Compound, Symmetry, Functional, E_form [eV atom⁻¹]
Cu2ZnGeTe4, I-42m, r2SCAN, -0.24
K3SeBrF6, No. 127, r2SCAN, -2.27
CdZnO2, No. 141, r2SCAN, -1.36
LiPbPuO5, C2/c, r2SCAN+U, -2.07